First-principles data

- Mg₃Ni₄Ga [I4/mmm]: r2SCAN meta-GGA magnitude of e²qQ/h at the Ga site 2.79 MHz, Ga NQR frequency ν_NQR (highest line) 1.40 MHz
- RaPb(BO₃)₂ [R-3]: r2SCAN meta-GGA magnitude of e²qQ/h at the B site 2.64 MHz, B NQR frequency ν_NQR (highest line) 1.32 MHz, electric field gradient V_zz at O 8.19 ×10²¹ V/m², EFG asymmetry (O) 0.92, magnitude of e²qQ/h at the O site 5.07 MHz, O NQR frequency ν_NQR (highest line) 1.36 MHz